According to HSE06, Ge vacancy in ZnGa2GeN4 (I-42m) (remark: further charges may be stable) has a transition level above valence band (+1/0) of 1.73 eV, a transition level below conduction band (+1/0) of 1.26 eV, a transition level above valence band (0/-2) of 2.57 eV, a transition level below conduction band (0/-2) of 0.42 eV, a transition level above valence band (-2/-3) of 2.97 eV and a transition level below conduction band (-2/-3) of 0.02 eV. According to HSE06, N at the Se position in HgZn2Se3 (Cc) (site 4a at 0.14 0.26 0.87) has a transition level above valence band (0/-1) of 0.04 eV and a transition level below conduction band (0/-1) of 1.40 eV. According to r²SCAN with HSE06 band edges, Cl at the O position in Lu2Mo3O12 (Pbcn) (site 8d at 0.17 0.36 0.21) has a transition level above valence band (+1/0) of 3.94 eV and a transition level below conduction band (+1/0) of 1.54 eV. At the DD-RSH-CAM level, Ti on Sr's site in Ruddlesden–Popper Sr3Ti2O7 (I4/mmm) (site 4e at 0 0 0.18) (remark: further charges may be stable) shows a transition level above valence band (+2/+1) of 3.66 eV. At the r²SCAN with HSE06 band edges level, C on N's site in Zn2Sn2As3N (C2) shows a transition level above valence band (0/-1) of 0.01 eV and a transition level below conduction band (0/-1) of 0.27 eV. According to r²SCAN with HSE06 band edges, Al at the Ti position in titanite (CaTiSiO5) (C2/c) has a transition level above valence band (0/-1) of 1.22 eV and a transition level below conduction band (0/-1) of 3.47 eV. At the HSE06 level, Si at the Ge position in non-crystalline GeO2 (mean over sites) (remark: this method failed its lab check; a learned potential made the glass; the carrier often lies away from the defect; often metastable) shows a transition level above valence band (0/-2) of 5.18 eV and a transition level below conduction band (0/-2) of 0.04 eV. At the r²SCAN with HSE06 band edges level, N vacancy in YSi3N5 (P212121) (site 4a at 0.18 0.7 0.7) (remark: further charges may be stable) shows a transition level above valence band (+3/+1) of 1.22 eV, a transition level below conduction band (+3/+1) of 3.92 eV, a transition level above valence band (+1/-1) of 3.62 eV, a transition level below conduction band (+1/-1) of 1.52 eV, a transition level above valence band (-1/-2) of 4.84 eV and a transition level below conduction band (-1/-2) of 0.31 eV.